First-principles data

GaVF₆ (space group R3̄, rhombohedral)
functional: DFT (PBEsol)
unit cell volume (hexagonal axes, 24 atoms): 292.2 Å³

FeK₂N₂ (space group Ibam, orthorhombic)
functional: DFT (r2SCAN)
cell volume V: 339.0 Å³
number of formula units Z: 4

Sr2Mn2O4Se (space group Pnma)
functional: DFT (r2SCAN)
unit cell volume: 613.4 Å³
number of formula units Z: 4

Ta₂CSi (space group R3̄m, rhombohedral)
functional: DFT (PBE)
unit cell volume (hexagonal axes, Z = 3): 170.1 Å³

ilmenite-type TiCoO₃
functional: revPBE
volume of the conventional unit cell (hexagonal axes, 30 atoms): 318.3 Å³

MgLiLa₃Sr (space group I4/mmm, tetragonal)
functional: PET-OMat-S (machine-learned potential)
volume of the unit cell: 849.6 Å³
number of atoms in the cell: 24

Zr₆CsO₆N₃ (space group P3̄1m, trigonal)
functional: DFT (r2SCAN)
volume of the unit cell (Z = 1): 268.6 Å³

AlNi₂Pd (space group P4/mmm, tetragonal)
functional: MACE-MPA-0 (machine-learned potential)
unit cell volume: 50.31 Å³
number of formula units Z: 1

KBr₂ (space group C2/m, monoclinic)
functional: mBEEF
unit cell volume: 471.6 Å³
number of formula units Z: 4

TaHgS₂ (space group P6₃/mmc, hexagonal)
functional: rev-vdW-DF2
conventional cell volume (8 atoms): 174.1 Å³

Al₃InCu₂ (space group Fmm2, orthorhombic)
functional: PET-OMat-S (machine-learned potential)
unit cell volume: 388.5 Å³
number of formula units Z: 4

VCoO₄ (space group C2/m, monoclinic)
functional: r2SCAN+U+rVV10
unit cell volume (Z = 4): 252.7 Å³

La6As3PSe2 (space group C2/m)
functional: BEEF-vdW
cell volume V (Z = 2): 702.4 Å³

W₆Ge (space group P4/mmm, tetragonal)
functional: DFT (r2SCAN)
unit cell volume (28 atoms): 439.3 Å³

Sn₂Fe (space group I4/mcm, tetragonal)
functional: DFT (r2SCAN)
cell volume V: 230.6 Å³
number of atoms in the cell: 12

RuMo₇Nb₂B₁₀ (space group P1, triclinic)
functional: DFT (r2SCAN)
conventional cell volume (20 atoms): 209.0 Å³
volume per atom: 10.45 Å³

Na2S (space group Pnma)
functional: DFT (PBEsol)
volume of the conventional unit cell: 251.0 Å³
number of atoms in the cell: 12

TaZrHfTiSe₈ (space group P2/m, monoclinic)
functional: rVV10
volume of the conventional unit cell (Z = 1): 291.6 Å³

Co₅NiTi (space group P4/mmm, tetragonal)
functional: DFT (r2SCAN)
remark: doubtful
cell volume: 85.77 Å³
number of formula units Z: 1

SnZnAs₂ (space group R3m, rhombohedral)
functional: DFT (PBEsol)
cell volume (hexagonal axes): 299.3 Å³
number of formula units Z: 3
volume per atom: 24.94 Å³

Ga3InN4 (space group P3m1)
functional: r2SCAN+D3(BJ)
conventional cell volume: 99.84 Å³
number of formula units Z: 1

CaCsCO₃F (space group P6̄m2, hexagonal)
functional: SevenNet-l3i5 (machine-learned potential)
cell volume (Z = 1): 117.0 Å³
volume per atom: 16.71 Å³

Ca6CuPd2Au3 (space group Cmmm)
functional: DFT (PBEsol)
cell volume (Z = 2): 525.7 Å³

AlIn₂N₃ (space group Immm, orthorhombic)
functional: DFT (r2SCAN)
unit cell volume: 135.4 Å³
number of formula units Z: 2

AlCu (space group Pm3̄m, cubic)
functional: DFT (PBEsol)
cell volume (Z = 1): 26.03 Å³
volume per atom: 13.01 Å³

W4C2SiGe (space group P-6m2)
functional: PET-OMat-S (machine-learned potential)
unit cell volume: 105.8 Å³
number of formula units Z: 1

Tl3NpPu2Te6 (space group C2/m)
functional: r2SCAN+rVV10
cell volume V (Z = 2): 854.9 Å³
volume per atom: 35.62 Å³

AgAuMg₂ (space group P4/mmm, tetragonal)
functional: PET-OMAD-S (machine-learned potential)
cell volume (4 atoms): 69.61 Å³
volume per atom: 17.40 Å³

GeSnO₃ (space group Pm3̄m, cubic)
functional: DFT (PBE)
volume of the unit cell: 67.22 Å³
number of formula units Z: 1

Cu₃Pt (space group Pm3̄m, cubic)
functional: AM05+SOC
unit cell volume (Z = 1): 49.17 Å³

VNb₅S₈ (space group Pmna, orthorhombic)
functional: DFT (r2SCAN)
unit cell volume: 491.7 Å³
number of formula units Z: 2
volume per atom: 17.56 Å³

Sr2Au3GaGe4 (space group P-4m2)
functional: DFT (r2SCAN)
conventional cell volume (10 atoms): 214.2 Å³